In1 Lu1 Pt4 Sc2 (P4/mmm) by r2SCAN meta-GGA → G-modulus 37 GPa, modulus of elasticity 101 GPa
calcium in a 250 nm film of Ga21In15N36 with a doping density of 3×10^16 cm^-3 by VASP (PBE+U) → defect energy level relative to the valence band maximum 0.4558 eV, OCV 1.49 V, log10 of the dark current per unit area -26.2 A/cm²
Ba1 Cu3 O4 (Cmmm) by r2SCAN meta-GGA → transport spin polarization for the optimal current direction 0.0 %, max. AM spin splitting 0.00 eV, mean altermagnetic spin-splitting energy ⟨ΔE⟩ 0.000 eV
La3 Lu1 S4 (Pm-3m) by DFT (PBEsol) → DOS within ~0.4 eV of E_F 0.507 states/eV per atom, G_H 43.44 GPa, Young's modulus (Voigt–Reuss–Hill average) 113.0 GPa, ω_max(Γ) of the simulation cell 292.1 1/cm, formation energy referenced to the Fm-3m phases of LaS and LuS 66.31 meV per atom, Poisson's ratio ν_H in the Hill approximation 0.300
Al6B19O30N5 (Cm) by r2SCAN meta-GGA → calculated energy band gap 7.85 eV
B2 Li1 Lu1 O6 Rb2 (P-3m1) by HSE06 hybrid DFT → E_form -2.51 eV/atom
WSSe (R3m), sheet, 1 layer by PBE+D3(BJ) → cleavage energy E_cl 0.58 J/m²
orthorhombic sodium tantalate (Pnma), start: r²SCAN by G0W0@r²SCAN → offset of the smallest direct gap above the band gap in G0W0 starting from r2SCAN 0.00 eV
Mo1 Se4 Sr1 (I4_1/a) by r2SCAN meta-GGA → E_form -0.93 eV/atom
H1 Li2 Na1 Pd4 (I4mm) by r2SCAN meta-GGA → mass per unit volume 7.26 g/cc, crystal binding energy relative to isolated atoms 3.11 eV/atom, density of states at the Fermi level 0.337 per eV per atom
CoWO4·H2O (C2/m) by r²SCAN+U → calculated energy band gap 2.33 eV
Al6 As1 P5 (P-4m2), pressure: 3 GPa by DFT (PBEsol) → V/N 20.2 Å³ per atom
Pt1 Rh1 Si1 (Pnma) by r2SCAN meta-GGA → mass per unit volume 13.00 g/cc, crystal binding energy relative to isolated atoms 6.00 eV/atom, density of states at the Fermi level 0.59 per eV per atom
12R-Cs2NaFeF6 by r2SCAN meta-GGA → mass per unit volume 4.44 g/cc, formation energy with respect to competing phases -34 meV per atom, crystal binding energy relative to isolated atoms 4.18 eV/atom
Ba2HfMoO6 (P4/mmm) by HSE06 hybrid DFT → calculated energy band gap 0.00 eV
K1 Nb1 Te2 (P6_3/mmc), carriers: electrons by a thermal average over PBEsol's bands (fitted to HSE06's, with spin-orbit coupling) → HSE06 conductivity effective mass of electrons 0.714 m_0